Calculated properties

At the r2SCAN level, Y2InTaO7 in Ama2, #40 shows a crystallographic density D_x of 6.841 g cm⁻³, an average nearest-neighbour interatomic distance of 2.057 Å, a unit cell dimension a of 7.498 Å, a length of lattice vector b of 10.42 Å, a cell parameter along the c axis of 7.275 Å and an average Ta-site bond length (6 nearest neighbors) of 1.972 Å.

According to r2SCAN+rVV10, Pt2InBi in P-6m2, #187 has a crystallographic density D_x of 13.95 g cm⁻³, a decomposition energy ΔE_d (compound minus competing phases) of 14 meV/atom, a cohesive energy per atom of 4.80 eV/atom and a total density of states (TDOS) at E_F of 0.42 per eV per atom.

At the r2SCAN+rVV10 level, amorphous Zr–Nb–O (25.4 at.% Zr, 6.8 at.% Nb and 67.8 at.% O) (remark: a learned potential made the glass) shows a dens. of 5.358 g cm⁻³, a Young's modulus E of 121.016 GPa, a mean cation coordination number of 6.438, an average bond length of 2.108 Å and a ΔE_form of -3.473 eV/atom.

According to r2SCAN, Fe2Pt in I4_1/amd, #141 (remark: elastically unstable) has a crystallographic density D_x of 12.7 g cm⁻³.

At the r2SCAN level, LaIrAuSn2 in P2_1/m, #11 shows a crystallographic density D_x of 11 g cm⁻³.

According to r2SCAN+rVV10, Mg2SnGeP4 in I-4 has a crystallographic density D_x of 3.24 g cm⁻³, a decomposition energy ΔE_d (compound minus competing phases) of 11 meV/atom and a cohesive energy per atom of 3.56 eV/atom.

According to optB86b-vdW, NOBr (nitrosyl bromide) in P2_1/c, #14 has a crystallographic density D_x of 3.01 g cm⁻³ and a decomposition energy ΔE_d (compound minus competing phases) of 169 meV/atom.

According to r2SCAN, MgZnSb4 in Pc, #7 has a crystallographic density D_x of 4.76 g cm⁻³, a decomposition energy ΔE_d (compound minus competing phases) of 42 meV/atom and a cohesive energy per atom of 2.38 eV/atom.

At the r2SCAN level, BaSrAgSn in F-43m (remark: elastically unstable) shows a crystallographic density D_x of 5.52 g cm⁻³.

At the r2SCAN level, CeRh3B in Pm-3m, #221 shows a crystallographic density D_x of 10.24 g cm⁻³, a decomposition energy ΔE_d (compound minus competing phases) of -1 meV/atom and a cohesive energy per atom of 6.09 eV/atom.

According to PBEsol, TiO2 (titanium dioxide) in P3_221, #154 has a crystallographic density D_x of 2.244 g cm⁻³, an average nearest-neighbour interatomic distance of 1.808 Å, a unit cell dimension a of 5.713 Å, a cell parameter along the c axis of 6.273 Å and an average Ti-site bond length (4 nearest neighbors) of 1.808 Å. In experiments on TiO2 (rutile, P42/mnm), the density is 4.25 g/cm³.

According to r2SCAN, NiWTaB glass (atomic ratio Ni:W:Ta:B = 50:10:6:34) (remark: a learned potential made the glass) has a mass density ρ_m of 10.4 g cm⁻³.

According to r2SCAN+rVV10, Ga5P3Te3 in Pc, #7 has a crystallographic density D_x of 5.08 g cm⁻³, a decomposition energy ΔE_d (compound minus competing phases) of 34 meV/atom and a cohesive energy per atom of 3.45 eV/atom.

According to r2SCAN+rVV10, amorphous Ta–Nb–Si–Zr–O (19.2 at.% Ta, 5.8 at.% Nb, 2 at.% Si, 2 at.% Zr and 70.8 at.% O) (remark: a learned potential made the glass) has a dens. of 6.084 g cm⁻³, a Young's modulus E of 82.793 GPa, a mean cation coordination number of 5.522, an average bond length of 1.950 Å and a ΔE_form of -3.012 eV/atom.

At the r2SCAN+rVV10 level, amorphous Al–Hf–O–N (23.6 at.% Al, 18.5 at.% Hf, 29 at.% O and 29 at.% N) (remark: a learned potential made the glass) shows a mass density ρ_m of 6.57 g cm⁻³.

According to r2SCAN+rVV10, amorphous Si–K–Na–O (23.7 at.% Si, 12.9 at.% K, 6.5 at.% Na and 57 at.% O) (remark: a learned potential made the glass) has a mass density ρ_m of 2.35 g cm⁻³.

According to r2SCAN, Gd2Al3 in R-3m, #166 has a crystallographic density D_x of 5.83 g cm⁻³, a decomposition energy ΔE_d (compound minus competing phases) of 52 meV/atom, a cohesive energy per atom of 4.24 eV/atom and a total density of states (TDOS) at E_F of 0.47 per eV per atom.

According to r2SCAN+rVV10, amorphous Al58Sc22Si20 oxide (remark: a learned potential made the glass) has a mass density ρ_m of 3.09 g cm⁻³.

According to r2SCAN, Ca6SnO8 in Fm-3m, #225 has a crystallographic density D_x of 3.75 g cm⁻³, a decomposition energy ΔE_d (compound minus competing phases) of 14 meV/atom and a cohesive energy per atom of 5.54 eV/atom.

At the r2SCAN level, perovskite NdRhO3 in Pnma shows a crystallographic density D_x of 8.05 g cm⁻³ and a decomposition energy ΔE_d (compound minus competing phases) of -67 meV/atom.

At the r2SCAN level, Sr2Ru3O8 in C2/m, #12 shows a crystallographic density D_x of 5.60 g cm⁻³, a decomposition energy ΔE_d (compound minus competing phases) of 39 meV/atom and a cohesive energy per atom of 5.29 eV/atom.

According to r2SCAN+rVV10, Bi2MgO4 in C2/m, #12 has a crystallographic density D_x of 8.17 g cm⁻³, a decomposition energy ΔE_d (compound minus competing phases) of 52 meV/atom and a cohesive energy per atom of 4.39 eV/atom.

At the r2SCAN+rVV10 level, amorphous GeAsTeSe (atomic ratio Ge:As:Te:Se = 21:26:43:10) (remark: a learned potential made the glass) shows a dens. of 5.170 g cm⁻³, a Young's modulus E of 21.695 GPa, a mean coordination of 2.700, an average bond length of 2.580 Å and a ΔE_form of 0.041 eV/atom.

At the r2SCAN+rVV10 level, Ca3Te2S in C2/c, #15 shows a crystallographic density D_x of 3.90 g cm⁻³, a decomposition energy ΔE_d (compound minus competing phases) of 57 meV/atom and a cohesive energy per atom of 4.51 eV/atom.

At the r2SCAN level, Mo3Si glass (remark: a learned potential made the glass) shows a dens. of 8.642 g cm⁻³, a mean coordination of 12.48, an average bond length of 2.812 Å and a ΔE_form of -0.004 eV/atom.

According to r2SCAN+rVV10, FeCoRhSbAs4 in Pc, #7 has a crystallographic density D_x of 7.89 g cm⁻³, a decomposition energy ΔE_d (compound minus competing phases) of 102 meV/atom, a cohesive energy per atom of 4.11 eV/atom and a total density of states (TDOS) at E_F of 0.21 per eV per atom.

According to r2SCAN, NiW glass (atomic ratio Ni:W = 57:43) (remark: a learned potential made the glass; some cells are partly ordered) has a mass density ρ_m of 14.5 g cm⁻³.

According to r2SCAN, BiCrO4F in C2/m, #12 has a crystallographic density D_x of 5.10 g cm⁻³.

At the r2SCAN level, CsHgTe in C2/m shows a crystallographic density D_x of 5.15 g cm⁻³, a decomposition energy ΔE_d (compound minus competing phases) of 78 meV/atom and a cohesive energy per atom of 1.86 eV/atom.

At the r2SCAN level, AcSb in Fm-3m shows a crystallographic density D_x of 7.35 g cm⁻³, a decomposition energy ΔE_d (compound minus competing phases) of -356 meV/atom and a cohesive energy per atom of 4.55 eV/atom.

At the HSE06 level, Cu8Ti15NbO40 in P1, #1 shows a crystallographic density D_x of 4.76 g cm⁻³ and a decomposition energy ΔE_d (compound minus competing phases) of 68 meV/atom.

At the r2SCAN level, BaCu2Ge in Pmmn, #59 shows a crystallographic density D_x of 6.42 g cm⁻³, a decomposition energy ΔE_d (compound minus competing phases) of 60 meV/atom, a cohesive energy per atom of 3.73 eV/atom and a total density of states (TDOS) at E_F of 0.25 per eV per atom.